r²SCAN run on Fe5Co (Cmmm) finished: volume-normalised absorption cross-section of a small spherical particle in water over 400–700 nm = 14 μm²/μm³, volume-normalised absorption cross-section of a small spherical particle in water over 700–1350 nm = 6.0 μm²/μm³
r²SCAN+rVV10 run on In1 Sb1 Te3 (Pnma) finished: layer exfoliation energy = 19.3 meV/Å^2, E_exf per atom = 92 meV atom⁻¹, IE (monolayer) = 5.06 eV